monoclinic NiCaGe (P2₁/c) by r2SCAN meta-GGA → calculated density 4.94 g/cc, decomposition energy ΔEd (compound minus competing phases) -11 meV per atom, cohesive energy per atom 4.12 eV per atom, total DOS at the Fermi energy 0.29 per eV per atom
monoclinic Pt₆Co₂V (C2/m) by r2SCAN meta-GGA → ωp 3.90 eV, Fermi velocity vF (rms) 3.34 ×10⁵ m/s, figure of merit ρ0λ 12.1 ×10⁻¹⁶ Ω m², lowest plasma frequency ωp 3.48 eV, max. plasma freq. 4.13 eV, figure of merit ρλ along the optimal transport axis 10.6 ×10⁻¹⁶ Ω m²
tetragonal ZnYAsO (P4/nmm), Zn vacancy defect by r2SCAN with HSE06 band edges (remark: further charges may be stable) → (0/-2) CTL above the VBM 0.04 eV, (0/-2) CTL below the CBM 1.76 eV
NaHoPd6O8 (Pm-3) by r2SCAN meta-GGA → spectral position of the reflectivity minimum 550 nm, dip reflectance 30 %
Cs2SbAs2 (Fmmm) by r2SCAN+rVV10 → principal component of the electric field gradient at the antimony site -31.5 ×10²¹ V/m², ηQ(Sb) 0.51, Sb quadrupolar coupling constant CQ (absolute value) 414 MHz, maximum antimony nuclear quadrupole resonance (NQR) frequency 119 MHz, principal component of the electric field gradient at the arsenic site -18.7 ×10²¹ V/m², ηQ(As) 0.59
Sr2CuCrO3S (P4/nmm) by r2SCAN meta-GGA → elastic modulus c11 224 GPa, elastic modulus c12 70.1 GPa, elastic modulus c13 62.1 GPa, elastic modulus c33 134 GPa, elastic modulus c44 58.5 GPa, elastic modulus c66 72.3 GPa
tetragonal ScCu₂Bi₂O₄S₂ (I4/mmm) by r2SCAN+rVV10 → principal component of the electric field gradient at the bismuth site -29.5 ×10²¹ V/m², ηQ(Bi) 0.00, Bi quadrupolar coupling constant CQ (absolute value) 301 MHz, maximum bismuth nuclear quadrupole resonance (NQR) frequency 50.2 MHz, principal component of the electric field gradient at the copper site 2.87 ×10²¹ V/m², ηQ(Cu) 0.00
monoclinic Ta₂Zr₄SiC₄ (C2/m) by DFT (PBEsol) → atomic volume 14.3 Å3/atom